[DFT (r2SCAN)] Ti₂Nb₄Zn₃C₃ (titanium niobium zinc carbide) (space group C2/c): mean Bader effective charge QB of Ti = 1.49 e, mean Bader effective charge QB of Nb = 1.28 e, mean Bader effective charge QB of Zn = -0.73 e, mean Bader effective charge QB of C = -1.96 e
[DFT (r2SCAN)] intermetallic Y₂Mg₂Cu₁₅ (space group R-3m): interband part of Im ε(ω) at a photon energy of 3 eV = 7.8, interband part of Im ε(ω) at a photon energy of 5 eV = 5.3